First-principles data

Task: estimate the r2SCAN meta-GGA result for GaPt2Sc (Cmcm, no. 63).
Answer: interband ε2 (3 eV) 11 and interband ε2 (5 eV) 9.8

Q: What does r2SCAN meta-GGA give for SnIrLa (P-62m, no. 189)?
A: The shear modulus is 40 GPa.

Task: estimate the r2SCAN meta-GGA result for Zn2Pt3Mg2 (C2/m, no. 12).
Answer: formation energy -0.66 eV per atom

Q: What does r2SCAN meta-GGA give for NbPdCu (P-6m2) (remark: metallic, and in good metals electrons carry most of the heat)?
A: The bulk over shear modulus is 3.21, the longitudinal sound speed is 5.27 km/s, the transverse sound speed is 2.47 km/s, the mean sound speed is 2.79 km/s, the Debye temperature is 339 K and the minimum lattice thermal conductivity is 0.95 W/(m K).

Q: What does vdW-DF-C09 give for ordered Mg0.5Zn0.5Te (Pmc21, no. 26) (+1.2% (100) biaxial strain)?
A: The energy relative to the unstrained cell is 1.970 meV/atom and the mean in-plane stress, positive in tension is 0.836 GPa.

Task: estimate the r²SCAN+rVV10 result for Ac2GeAt2 (R-3m, no. 166).
Answer: mean electron effective mass 0.47 electron masses

Task: estimate the r2SCAN meta-GGA result for Rh4FeMg3 (Pmmm, no. 47).
Answer: nearest neighbours (Fe–Rh) 2.56 Å and nearest neighbours (Mg–Rh) 2.65 Å

Q: What does r²SCAN+rVV10 with HSE06 band edges give for R-3m MgAl2Se4(0001) on P3121 GaAsO4(0001)?
A: The valence offset (film less substrate) is 3.22 eV and the conduction offset (film less substrate) is -0.13 eV.

Task: estimate the r²SCAN shifted to the HSE06 gap result for K3V5O14 (P31m).
Answer: refractive index at long wavelengths 2.04, electronic permittivity 4.17, refractive index at 589 nm 2.14, birefringence at long wavelengths 0.099, birefringence at 589 nm 0.166 and Abbe number 13

Task: estimate the r2SCAN meta-GGA result for MnPd7Ge2 (I4/mmm).
Answer: field gradient Vzz (Mn) 0.00 ×10²¹ V/m²

Q: What does r²SCAN+rVV10 give for C10H8O4 (C2/c, no. 15)?
A: The energy above hull is 331 meV/atom, the cohesive energy is 5.12 eV/atom and the density is 1.71 g/cm³.

Task: estimate the r2SCAN meta-GGA result for glassy Co73Zr15B12 (remark: a learned potential made the glass).
Answer: density 8.11 g/cm³

Task: estimate the HSE06 hybrid DFT result for PdIrLaP2 (P4/nmm, no. 129).
Answer: calculated band gap with spin-orbit coupling 0.00 eV

Task: estimate the r²SCAN+rVV10 result for P63mc CdSe(10-10) on Fm-3m ZrO2(111).
Answer: work of separation 0.440 J/m², shortest distance across 2.25 Å and interface dipole 0.711 eV

Task: estimate the r²SCAN+U result for CrAgF6 (P-1, no. 2).
Answer: elastic constant (C24) 6.6 GPa, elastic constant (C25) -11.9 GPa, elastic constant (C26) -1.2 GPa, elastic constant (C34) -12.4 GPa, elastic constant (C35) 6.9 GPa and elastic constant (C36) -1.4 GPa

Task: estimate the r2SCAN meta-GGA result for AlGa2Co3 (P4/mmm, no. 123).
Answer: unscreened plasma energy of free electrons 4.32 eV, least unscreened plasma energy over polarisations 3.07 eV, sunlight absorbed by an opaque piece 48 %, daylight through a 10 nm film 31 % and mean interband ε2 from 800 to 2500 nm 21

Task: estimate the r2SCAN meta-GGA result for a (-111)-oriented surface of AuBe8Cd15O24 (P1, no. 1) (remark: may be polar).
Answer: surface energy 0.92 J/m²

Task: estimate the r2SCAN meta-GGA result for Sn2Cu5S7 (C2, no. 5).
Answer: plasma frequency 2.03 eV, rms Fermi velocity 2.88 ×10⁵ m/s, resistivity times mean free path 36.7 ×10⁻¹⁶ Ω m², lowest plasma frequency 1.72 eV, highest plasma frequency 2.19 eV and resistivity times mean free path along best axis 31.7 ×10⁻¹⁶ Ω m²

Task: estimate the DFT (PBEsol) result for a (100)-oriented surface of Ni3CoFe (I4mm, no. 107) (6.1 Å thin film).
Answer: net magnetic moment 1.31 μB per atom

Task: estimate the r2SCAN meta-GGA result for SnZr4C2 (Cmcm, no. 63).
Answer: unscreened plasma energy of free electrons 3.25 eV, least unscreened plasma energy over polarisations 2.51 eV, lowest plasmon 17.72 eV, sunlight absorbed by an opaque piece 51 %, daylight through a 10 nm film 29 % and width of hyperbolic range 0.00 eV

Q: What does r2SCAN meta-GGA give for HfAsP (P4/nmm, no. 129)?
A: The states at Fermi level with spin-orbit coupling is 0.35 per eV per atom.

Q: What does r²SCAN+rVV10 give for AgRb3Se2 (R-3c, no. 167)?
A: The gap slope with pressure is 103 meV/GPa, the calculated gap slope with log volume is -1.86 eV, the calculated least direct gap slope with log volume is -1.86 eV and the hydrostatic bulk modulus is 18.0 GPa.

Task: estimate the DFT (PBEsol) result for a neutral vacant Pt site (VPt) in ordered PtGe0.5Sn0.5 (Pmmn, no. 59) (32-atom supercell, referenced to the pure elements).
Answer: formation energy 1.23 eV

Q: What does r²SCAN+rVV10 give for orthorhombic InGaN2(010) [wurtzite (10-10)] deposited on trigonal SiO2(10-10)?
A: The shortest distance across is 1.76 Å.

Q: What does PET-OMAD-S (machine-learned potential) give for InMgZr2 (Pmmm, no. 47)?
A: The formation energy is -0.19 eV per atom.

Task: estimate the r2SCAN meta-GGA result for a (11-1)-oriented surface of SnZnCu2SeS3 (P1, no. 1) (outermost layer Se, subsurface CuZn).
Answer: work function 5.57 eV

Q: What does HSE06 hybrid DFT give for ordered PbS0.4Se0.6 (I4/mmm, no. 139)?
A: The formation energy is -0.59 eV per atom.

Task: estimate the HSE06+SOC result for WZnN2 (P63mc, no. 186).
Answer: undoped conductivity over relaxation time (a, 300 K) 0.0016 ×10¹⁸ per Ω m s, undoped conductivity over relaxation time (a, 600 K) 0.14 ×10¹⁸ per Ω m s, undoped conductivity over relaxation time (a, 900 K) 0.83 ×10¹⁸ per Ω m s, undoped conductivity over relaxation time (c, 300 K) 0.0030 ×10¹⁸ per Ω m s, undoped conductivity over relaxation time (c, 600 K) 0.25 ×10¹⁸ per Ω m s and undoped conductivity over relaxation time (c, 900 K) 1.4 ×10¹⁸ per Ω m s

Task: estimate the r2SCAN meta-GGA result for Al3ZnSr3Si2 (P-62m, no. 189).
Answer: calculated band gap 0.00 eV

Q: What does r2SCAN meta-GGA give for HfNiPtCu (I-4m2) (remark: metallic, and in good metals electrons carry most of the heat)?
A: The bulk over shear modulus is 2.70, the longitudinal sound speed is 4.54 km/s, the transverse sound speed is 2.26 km/s, the mean sound speed is 2.54 km/s, the Debye temperature is 311 K and the minimum lattice thermal conductivity is 0.86 W/(m K).

Q: What does r²SCANh give for ordered Cd0.5Hg0.5Te (P-4m2, no. 115) (8 GPa)?
A: The calculated band gap is 1.15 eV.

Task: estimate the r²SCAN+SOC result for n-type conduction in Ag2SrGe2 (I4/mmm, no. 139) (remark: The undoped crystal's own electrons and holes change the coefficient by 10 μV/K or more up to 10²¹ per cm³ at 300 K, up to 10²¹ at 600 K and up to 10²¹ at 900 K, and the second set's often at heavier doping and lower temperature too. Those values, of which some even have their sign reversed, hang on the overlap, and on giving electrons and holes the same relaxation time. r2SCAN can close a real gap).
Answer: Seebeck coefficient at 300 K (doping 1e+18 per cm³) 2 μV/K, Seebeck coefficient at 300 K (doping 1e+19 per cm³) 2 μV/K, Seebeck coefficient at 300 K (doping 1e+20 per cm³) 2 μV/K and Seebeck coefficient at 300 K (doping 1e+21 per cm³) 1 μV/K